DFT results

With a learned potential, at 300 K with vibrations, on a structure that the potential relaxed and DFT didn't, we obtain for YCoC [P42/mmc] a mean atomic volume at T = 300 K from a machine-learned force field with lattice vibrations of 15.15 Å³ per atom.